DFT results

[r2SCAN+rVV10] Cu2TlRbBr4 (I222): effective mass of holes in the b direction = 2.1 m0, hole mass along the a-axis = 2.3 m0, c-axis hole effective mass = 3.7 m0
[r2SCAN+U] GaFe8Zn3O16 (Pm): hole mass along the a-axis = 1.8 m0, effective mass of holes in the b direction = 3.2 m0
[r2SCAN] RbOH·H2O (Cmc21): hole mass along the a-axis = 7.2 m0, effective mass of holes in the b direction = 14 m0, c-axis hole effective mass = 14 m0
[r2SCAN+rVV10] In3AsTeSe2 (Cm): effective mass of holes in the b direction = 0.30 m0, mh* at 22° from [101] = 1.8 m0, mh* at 12° from [10−1] = 11 m0